Simulation summary

MgIn2Te4 (I-4), temperature: 500, grain: 20
functional: r2SCAN meta-GGA
lattice thermal conductivity in its best direction at 500 K by the Boltzmann equation in r2SCAN: 2.05 W/(m K)
mean lattice thermal conductivity with one isotope of each element at 500 K by the Boltzmann equation in r2SCAN: 1.75 W/(m K)
share of the heat-carrying phonons' scattering that is by four-phonon collisions at 500 K by the Boltzmann equation in r2SCAN: 16.5 %
free path beyond which half of the heat is carried at 500 K by the Boltzmann equation in r2SCAN: 43.3 nm
lattice thermal conductivity along a at 500 K by the Boltzmann equation in r2SCAN: 1.58 W/(m K)
lattice thermal conductivity along b at 500 K by the Boltzmann equation in r2SCAN: 1.58 W/(m K)